DFT results

crystal & space group & case & theory & remark & result \\
\hline
monoclinic BS₂F₃ & C2/c & electron carriers & r2SCAN + SOC & - & Seebeck coefficient α for a doping density of 1e+18/cm³ at 900 K -795 uV/K; Seebeck coefficient α for a doping density of 1e+19/cm³ at 900 K -596 uV/K; Seebeck coefficient α for a doping density of 1e+20/cm³ at 900 K -398 uV/K; Seebeck coefficient α for a doping density of 1e+21/cm³ at 900 K -201 uV/K \\
hexagonal Y₄GaN₃ & P6₃/mmc & - & r²SCAN & - & formation enthalpy -1.6 eV atom⁻¹ \\
orthorhombic Hf₂N₂S & Immm & V_Hf, growth conditions most conducive to defect formation & r2SCAN with HSE06 band edges & - & ΔEf(q = +2) with the Fermi energy at the VBM 4.66 eV; ΔEf(q = +1) with the Fermi energy at the VBM 6.19 eV; ΔEf(q = 0) with the Fermi energy at the VBM 7.23 eV; ΔEf(q = -3) with the Fermi energy at the VBM 10.33 eV; ΔEf(q = -4) with the Fermi energy at the VBM 11.08 eV \\
orthorhombic Mg₂ZnSSe₂ & Imm2 & - & HSE06 & - & calculated electronic band gap 3.3 eV \\
Ba2SrSnO & Imma & - & r2SCAN + SOC & The undoped crystal's own electrons and holes change the coefficient by 10 μV/K or more up to 10¹⁹ per cm³ at 300 K, up to 10²⁰ at 600 K and up to 10²⁰ at 900 K, and the second set's often at heavier doping and lower temperature too. Those values, of which some even have their sign reversed, hang on the overlap, and on giving electrons and holes the same relaxation time. r2SCAN can close a real gap. HSE06 gives these bands no gap & c-axis electrical conductivity per relaxation time σ/τ of the undoped material at 300 K 1.4 ×10¹⁸ per Ω m s; c-axis electrical conductivity per relaxation time σ/τ of the undoped material at 600 K 2.7 ×10¹⁸ per Ω m s; c-axis electrical conductivity per relaxation time σ/τ of the undoped material at 900 K 4.7 ×10¹⁸ per Ω m s \\
orthorhombic Pb₂InAlS₅ & Cmc2₁ & - & r²SCAN & - & energy above the convex hull 7 meV/atom; atomization energy per atom 3.81 eV atom⁻¹; density 5.63 g/cm3; heat of formation with spin-orbit effects included -0.818 eV atom⁻¹ \\
orthorhombic Hf₂GaTe & Cmcm & - & r2SCAN+rVV10 & - & calculated electronic band gap 0.0 eV \\
Fm3̄m CaS(100) on a Fm3̄m ThO₂(111) substrate & - & - & r2SCAN+rVV10 with HSE06 band edges & - & valence band offset Ev(CaS) − Ev(ThO₂) 1.69 eV; conduction band offset Ec(CaS) − Ec(ThO₂) -0.948 eV \\